Computed values

| compound | space group | theory | result |
|---|---|---|---|
| C6H14N4O2 | C2/c | r²SCAN+rVV10 | elastic stiffness constant C11 24.0 GPa; elastic stiffness constant C12 37.2 GPa; elastic stiffness constant C13 6.2 GPa; elastic stiffness constant C22 107 GPa; elastic stiffness constant C23 -1.8 GPa; elastic stiffness constant C33 55.5 GPa |
| (0001) B6O12Po surface | R-3 | HSE06, as a correction to r²SCAN+rVV10 | surface HSE06 ionization potential 9.27 eV; E_vac − E_CBM (HSE06, most stable face) 5.70 eV |